Computed values

| Formula | Symmetry | Method | Remark | Formation enthalpy [eV per atom] |
|---|---|---|---|---|
| orthorhombic Ti₅Nb | Amm2 | mBEEF | doubtful: it includes the strain energy of another functional's geometry | 0.07 |
| tetragonal Ni₂Cu₇Zn₃ | I4/mmm | DFT (r2SCAN) | - | -0.08 |